First-principles data

## HgCdTe2 (Pna21)
r2SCAN+D3 results
bulk modulus: 42 GPa
shear modulus: 13 GPa
Young's modulus: 36 GPa